formula & symmetry & theory & J_tunnel at 0.3 V reverse bias [log₁₀ of A/cm²] \\
\hline
BaSe3 & P-421m & Kwant, on bands from HSE06 with spin-orbit coupling & 0.0 \\